[PET-MAD-S 1.6 (machine-learned potential)] TaMo2 (Fd-3m): polycrystalline shear modulus in the Voigt-Reuss-Hill approximation = 101.5 GPa, isotropic Young's modulus in the Voigt–Reuss–Hill (VRH) scheme = 263.8 GPa, elastic constant C11 = 339.6 GPa, elastic constant C12 = 159.2 GPa, elastic constant C44 = 109.8 GPa, ν (Hill average) = 0.299
[MACE-MPA-0 (machine-learned potential)] CCrGaV (P3m1, No. 156), P3m1 ordering, 33% unlike pairs: polycrystalline shear modulus in the Voigt-Reuss-Hill approximation = 89.76 GPa, isotropic Young's modulus in the Voigt–Reuss–Hill (VRH) scheme = 231.8 GPa, frequency of the highest optical mode at Γ in the computed cell = 575.6 cm⁻¹, energy relative to the P63mc ordering = -3.389 meV per atom, ν (Hill average) = 0.291, speed of sound (longitudinal, polycrystalline) = 6.816 km s⁻¹
[PET-OMat-S (machine-learned potential)] LaO4Pd (P-1, No. 2): polycrystalline shear modulus in the Voigt-Reuss-Hill approximation = 31.70 GPa, isotropic Young's modulus in the Voigt–Reuss–Hill (VRH) scheme = 84.86 GPa, ν (Hill average) = 0.339, speed of sound (longitudinal, polycrystalline) = 4.663 km s⁻¹, v_t (polycrystal) = 2.303 km s⁻¹, θ_D from elastic constants = 316.9 K
[PET-OMAD-S (machine-learned potential)] PtAlSn (F-43m): polycrystalline shear modulus in the Voigt-Reuss-Hill approximation = 29.41 GPa, isotropic Young's modulus in the Voigt–Reuss–Hill (VRH) scheme = 81.49 GPa, elastic constant C11 = 150.5 GPa, elastic constant C12 = 102.3 GPa, elastic constant C44 = 33.59 GPa, ν (Hill average) = 0.385
[PET-MAD-S 1.6 (machine-learned potential)] Ga3Mg3Pt2Zn (P-62m, No. 189): polycrystalline shear modulus in the Voigt-Reuss-Hill approximation = 50.27 GPa, isotropic Young's modulus in the Voigt–Reuss–Hill (VRH) scheme = 127.0 GPa, elastic constant C11 = 179.6 GPa, elastic constant C12 = 61.99 GPa, elastic constant C13 = 57.77 GPa, elastic constant C33 = 112.4 GPa
[r²SCAN] Al5Co4Mo (P4/mmm, No. 123): polycrystalline shear modulus in the Voigt-Reuss-Hill approximation = 111.2 GPa, isotropic Young's modulus in the Voigt–Reuss–Hill (VRH) scheme = 280.4 GPa, elastic constant C11 = 318.7 GPa, elastic constant C12 = 132.7 GPa, elastic constant C13 = 143.9 GPa, elastic constant C33 = 278.3 GPa
[PET-OMat-S (machine-learned potential)] Mg6O8Ti (Fm-3m, No. 225): polycrystalline shear modulus in the Voigt-Reuss-Hill approximation = 94.51 GPa, isotropic Young's modulus in the Voigt–Reuss–Hill (VRH) scheme = 230.3 GPa, elastic constant C11 = 230.8 GPa, elastic constant C12 = 88.80 GPa, elastic constant C44 = 114.4 GPa, ν (Hill average) = 0.218
[CHGNet 0.3.0 (machine-learned potential)] cadmium metaniobate (C2/m, No. 12): polycrystalline shear modulus in the Voigt-Reuss-Hill approximation = 31.71 GPa, isotropic Young's modulus in the Voigt–Reuss–Hill (VRH) scheme = 84.21 GPa, ν (Hill average) = 0.328, speed of sound (longitudinal, polycrystalline) = 4.883 km s⁻¹, v_t (polycrystal) = 2.471 km s⁻¹, θ_D from elastic constants = 342.1 K
[MACE-MPA-0 (machine-learned potential)] Ta6NiPt (Pm-3): polycrystalline shear modulus in the Voigt-Reuss-Hill approximation = 96.17 GPa, isotropic Young's modulus in the Voigt–Reuss–Hill (VRH) scheme = 252.7 GPa, frequency of the highest optical mode at Γ in the computed cell = 125.9 cm⁻¹, alloy formation enthalpy from the Pm-3n parent compounds Ta3Pt and Ta3Ni = 12.55 meV per atom, ν (Hill average) = 0.314, speed of sound (longitudinal, polycrystalline) = 4.600 km s⁻¹
[MACE-MPA-0 (machine-learned potential)] Ag2CuAl6 (Immm): polycrystalline shear modulus in the Voigt-Reuss-Hill approximation = 29.37 GPa, isotropic Young's modulus in the Voigt–Reuss–Hill (VRH) scheme = 78.79 GPa, ν (Hill average) = 0.341, speed of sound (longitudinal, polycrystalline) = 5.204 km s⁻¹, v_t (polycrystal) = 2.554 km s⁻¹, θ_D from elastic constants = 325.4 K
[MACE-MPA-0 (machine-learned potential)] PtV4 (C2/m, No. 12): polycrystalline shear modulus in the Voigt-Reuss-Hill approximation = 74.56 GPa, isotropic Young's modulus in the Voigt–Reuss–Hill (VRH) scheme = 200.1 GPa, ν (Hill average) = 0.342, speed of sound (longitudinal, polycrystalline) = 5.687 km s⁻¹, v_t (polycrystal) = 2.786 km s⁻¹, θ_D from elastic constants = 388.5 K
[PET-OMAD-S (machine-learned potential)] Ga2RuZn (P4/mmm, No. 123) (remark: doubtful: it relaxed to a cell whose proportions differ from the given one's by over 8%): polycrystalline shear modulus in the Voigt-Reuss-Hill approximation = 42.72 GPa, isotropic Young's modulus in the Voigt–Reuss–Hill (VRH) scheme = 117.0 GPa, elastic constant C11 = 174.7 GPa, elastic constant C12 = 131.1 GPa, elastic constant C13 = 139.2 GPa, elastic constant C33 = 180.9 GPa